Simulation summary

Q: What does PBEsol give for SrPbHf2O6 [Imm2, orthorhombic]?
A: The cell volume V (20 atoms) is 272.8 Å³.

Q: What does PBEsol give for TaNbCuAl3 [R3m, rhombohedral]?
A: The cell volume V (hexagonal axes) is 266.3 Å³ and the number of atoms in the cell is 18.

Q: What does PBE give for SnSi2Ge3 [Cc]?
A: The cell volume V is 584.0 Å³ and the number of formula units Z is 4.

Q: What does r2SCAN give for Ga3As2Sb [Cmc21]?
A: The cell volume V is 592.6 Å³ and the number of formula units Z is 4.

Q: What does PBE give for TiWAl4 [Amm2, orthorhombic]?
A: The cell volume V is 186.5 Å³ and the number of formula units Z is 2.

Q: What does r2SCAN give for RhAs2 [P21/c]?
A: The cell volume V is 209.6 Å³, the number of atoms in the cell is 12 and the volume per atom is 17.47 Å³.

Task: estimate the rVV10 result for C4H5NO4S [P-1, triclinic].
Answer: cell volume V 297.7 Å³ and number of atoms in the cell 30

Q: What does r2SCAN+rVV10 give for MoSn3As6 [Cmmm]?
A: The cell volume V is 1747 Å³, the number of atoms in the cell is 80 and the volume per atom is 21.84 Å³.

Task: estimate the r2SCAN+rVV10 result for BaZn3O4 [R-3m, rhombohedral].
Answer: cell volume V (hexagonal axes, 48 atoms) 727.2 Å³

Task: estimate the LDA result for ScAgCuAl [F-43m].
Answer: cell volume V 245.7 Å³ and number of atoms in the cell 16

Q: What does PBEsol give for Sr3Cd2SnGe [Imm2]?
A: The cell volume V is 429.7 Å³, the number of atoms in the cell is 14 and the volume per atom is 30.69 Å³.

Q: What does r2SCAN give for NiPS3 [C2/m]?
A: The cell volume V is 389.4 Å³, the number of atoms in the cell is 20 and the volume per atom is 19.47 Å³.

Q: What does PET-OMat-S (machine-learned potential) give for HfZrCu2Si4 [P4mm, tetragonal]?
A: The cell volume V is 123.2 Å³ and the number of atoms in the cell is 8.

Task: estimate the PBEsol result for ZnAsS [Pmn21, orthorhombic].
Answer: cell volume V (Z = 2) 109.5 Å³

Task: estimate the r2SCAN result for SnSiSe4 [I-4].
Answer: cell volume V 354.1 Å³ and number of formula units Z 2

Q: What does PET-OMat-S (machine-learned potential) give for TaMo [I41/amd, tetragonal]?
A: The cell volume V is 270.4 Å³ and the number of formula units Z is 8.

Q: What does r2SCAN, at 300 K with vibrations give for diopside (CaMgSi2O6) [C2/c]?
A: The cell volume V is 445.2 Å³ and the number of formula units Z is 4.

Q: What does PBEsol give for MgSn2HgTe4 [P2/m, monoclinic]?
A: The cell volume V is 230.2 Å³ and the number of atoms in the cell is 8.

Task: estimate the r2SCAN result for ilmenite-type LiTaO3.
Answer: cell volume V (hexagonal axes, 30 atoms) 335.2 Å³ and volume per atom 11.17 Å³

Q: What does PBEsol give for AgInTe2 [R3m, rhombohedral]?
A: The cell volume V (hexagonal axes) is 316.5 Å³ and the number of atoms in the cell is 12.

Task: estimate the EAM (force field) result for Co3PdNi4 [C2/m, monoclinic].
Answer: cell volume V 185.0 Å³ and number of formula units Z 2

Q: What does rSCAN give for Rb2NbI6 [Fm-3m, cubic]?
A: The cell volume V is 1520 Å³ and the number of formula units Z is 4.

Task: estimate the r2SCAN result for Mn4AsPo3 [P-6m2, hexagonal].
Answer: cell volume V (8 atoms) 193.9 Å³

Task: estimate the PBEsol result for KAlTe2 [I4/mcm].
Answer: cell volume V 499.3 Å³ and number of formula units Z 4